r2SCAN meta-GGA run on orthorhombic Rh2VGe (Pmmn, No. 59) finished: electrons per atom (filled shells, Rh 4d) = 8.3, band centre from the Fermi level (filled shells, Rh 4d) = -3.18 eV, electrons per atom (filled shells, V 3d) = 3.8, band centre from the Fermi level (filled shells, V 3d) = -2.19 eV, electrons per atom (filled shells, Ge 4s) = 1.4, band centre from the Fermi level (filled shells, Ge 4s) = -10.06 eV
r2SCAN meta-GGA run on Sr4MgSi2N6 (Fddd) finished: electrons per atom (filled shells, Si 3p) = 1.1, band centre from the valence band top (filled shells, Si 3p) = -3.76 eV, electrons per atom (filled shells, N 2p) = 4.7, band centre from the valence band top (filled shells, N 2p) = -2.07 eV
r2SCAN meta-GGA run on tetragonal La2Rh3PtSn4 (P-4m2, No. 115) finished: electrons per atom (filled shells, La 5d) = 2.0, band centre from the Fermi level (filled shells, La 5d) = -2.33 eV, electrons per atom (filled shells, La 4f) = 0.2, band centre from the Fermi level (filled shells, La 4f) = -1.69 eV, electrons per atom (filled shells, Rh 4d) = 8.5, band centre from the Fermi level (filled shells, Rh 4d) = -2.32 eV
r²SCAN+rVV10 run on monoclinic C16H17N (P21, No. 4) finished: electrons per atom (filled shells, C 2p) = 2.9, band centre from the valence band top (filled shells, C 2p) = -4.42 eV, electrons per atom (filled shells, H 1s) = 0.7, band centre from the valence band top (filled shells, H 1s) = -5.47 eV, electrons per atom (filled shells, N 2p) = 3.5, band centre from the valence band top (filled shells, N 2p) = -3.36 eV
r2SCAN meta-GGA run on monoclinic CaLa3C (P21/c, No. 14) finished: electrons per atom (filled shells, La 5d) = 2.2, band centre from the Fermi level (filled shells, La 5d) = -1.31 eV, electrons per atom (filled shells, La 4f) = 0.1, band centre from the Fermi level (filled shells, La 4f) = -1.26 eV, electrons per atom (filled shells, C 2p) = 3.1, band centre from the Fermi level (filled shells, C 2p) = -1.85 eV
r²SCAN+rVV10 run on triclinic C13H12Br2N4OPb (P-1, No. 2) finished: electrons per atom (filled shells, Br 4p) = 5.5, band centre from the valence band top (filled shells, Br 4p) = -1.17 eV
r2SCAN meta-GGA run on tetragonal MgTa2Ru3 (P4/mmm, No. 123) finished: electrons per atom (filled shells, Ta 5d) = 3.7, band centre from the Fermi level (filled shells, Ta 5d) = -3.80 eV, electrons per atom (filled shells, Ru 4d) = 7.4, band centre from the Fermi level (filled shells, Ru 4d) = -3.19 eV
r2SCAN meta-GGA run on orthorhombic BaPdH4 (Cmcm, No. 63) finished: electrons per atom (filled shells, Ba 5p) = 6.0, band centre from the Fermi level (filled shells, Ba 5p) = -13.20 eV, electrons per atom (filled shells, Pd 4d) = 9.2, band centre from the Fermi level (filled shells, Pd 4d) = -3.71 eV, electrons per atom (filled shells, H 1s) = 1.3, band centre from the Fermi level (filled shells, H 1s) = -4.38 eV
r2SCAN meta-GGA run on monoclinic Ti10C9 (C2/c, No. 15) finished: electrons per atom (filled shells, Ti 3d) = 2.7, electrons per atom (filled shells, C 2p) = 3.4, band centre from the Fermi level (filled shells, C 2p) = -3.14 eV
r²SCAN+U run on orthorhombic Sr2YMnO5 (Cmc21, No. 36) finished: electrons per atom (filled shells, Y 4d) = 1.3, band centre from the valence band top (filled shells, Y 4d) = -2.89 eV, electrons per atom (filled shells, Mn 3d) = 5.0, band centre from the valence band top (filled shells, Mn 3d) = -3.23 eV, electrons per atom (filled shells, O 2p) = 5.1, band centre from the valence band top (filled shells, O 2p) = -2.35 eV
r²SCAN+rVV10 run on RbP2Po (P21/m) finished: electrons per atom (filled shells, Rb 4p) = 6.0, band centre from the valence band top (filled shells, Rb 4p) = -11.12 eV, electrons per atom (filled shells, P 3p) = 3.4, band centre from the valence band top (filled shells, P 3p) = -4.06 eV, electrons per atom (filled shells, Po 6p) = 4.6, band centre from the valence band top (filled shells, Po 6p) = -1.28 eV
r²SCAN+rVV10 run on monoclinic Y6Rh2AsTe3 (C2/m, No. 12) finished: electrons per atom (filled shells, Y 4d) = 1.9, band centre from the Fermi level (filled shells, Y 4d) = -2.74 eV, electrons per atom (filled shells, Rh 4d) = 8.5, band centre from the Fermi level (filled shells, Rh 4d) = -2.46 eV, electrons per atom (filled shells, As 4s) = 1.5, band centre from the Fermi level (filled shells, As 4s) = -10.97 eV
r²SCAN+U run on β-Sr2CrO4 finished: electrons per atom (filled shells, Cr 3d) = 4.0, band centre from the valence band top (filled shells, Cr 3d) = -3.67 eV, electrons per atom (filled shells, O 2p) = 5.1, band centre from the valence band top (filled shells, O 2p) = -3.50 eV
r2SCAN meta-GGA run on orthorhombic La2RuP (Amm2, No. 38) finished: electrons per atom (filled shells, La 5d) = 2.1, band centre from the Fermi level (filled shells, La 5d) = -2.19 eV, electrons per atom (filled shells, La 4f) = 0.2, band centre from the Fermi level (filled shells, La 4f) = -1.60 eV, electrons per atom (filled shells, Ru 4d) = 7.4, band centre from the Fermi level (filled shells, Ru 4d) = -1.85 eV
r²SCAN+rVV10 run on orthorhombic NHS7 (Pnma, No. 62) finished: electrons per atom (filled shells, N 2p) = 3.8, band centre from the valence band top (filled shells, N 2p) = -5.28 eV, electrons per atom (filled shells, H 1s) = 0.5, band centre from the valence band top (filled shells, H 1s) = -7.53 eV, electrons per atom (filled shells, S 3p) = 3.8, band centre from the valence band top (filled shells, S 3p) = -2.85 eV
r2SCAN meta-GGA run on tetragonal Sc2NiPdC (P4/mmm, No. 123) finished: electrons per atom (filled shells, Sc 3d) = 1.8, band centre from the Fermi level (filled shells, Sc 3d) = -2.48 eV, electrons per atom (filled shells, Ni 3d) = 8.6, band centre from the Fermi level (filled shells, Ni 3d) = -2.52 eV, electrons per atom (filled shells, Pd 4d) = 9.4, band centre from the Fermi level (filled shells, Pd 4d) = -3.17 eV